Zn2PBr (P-4m2, no. 115) was studied in r2SCAN meta-GGA, where its unit cell volume equals 92.80 Å³ and its number of atoms in the cell equals 4. Pt5Ag4 (I4/mmm, no. 139) was studied in HSE06 hybrid DFT, where its unit-cell volume (Z = 2) equals 287.7 Å³. YCu2Ga2 (I4/mmm) was studied in r2SCAN meta-GGA, where its volume of the conventional unit cell (Z = 2) equals 168.9 Å³. Within HSE06 hybrid DFT, La2CuAlO6 (R-3, no. 148) is found to have a unit cell volume (hexagonal axes, 30 atoms) of 336.0 Å³ and a volume per atom of 11.20 Å³. Sc3TaRu4 (I4/mmm, no. 139) was studied in r2SCAN meta-GGA, where its cell volume V (16 atoms) equals 256.8 Å³ and its volume per atom equals 16.05 Å³. Within PET-OMat-S (machine-learned potential), HfMoFe2Sb2 (R3m, no. 160) is found to have a unit cell volume (hexagonal axes) of 320.6 Å³ and a number of formula units Z of 3. BaZrV2O8 (P-3m1, no. 164) was studied in HSE06 hybrid DFT, where its cell volume V equals 200.7 Å³, its number of atoms in the cell equals 12 and its volume per atom equals 16.72 Å³. Within PET-OMAD-S (machine-learned potential), cubic Laves phase ScNi2 is found to have a unit cell volume (Z = 8) of 316.1 Å³. Within SOGGA, Ba2CoB2O6 (R-3m, no. 166) is found to have a unit cell volume (hexagonal axes, 33 atoms) of 394.0 Å³. Ag3Ta3O6(BO3)2 (P-62m, no. 189) was studied in r2SCAN meta-GGA, where its unit-cell volume (Z = 1) equals 251.4 Å³ and its volume per atom equals 12.57 Å³. Ba3Tb2P4S16 (Pbcn) was studied in r2SCAN+rVV10, where its unit-cell volume (Z = 4) equals 2473 Å³. CaIn (Pm-3m, no. 221) was studied in r2SCAN meta-GGA, where its cell volume (Z = 1) equals 56.58 Å³.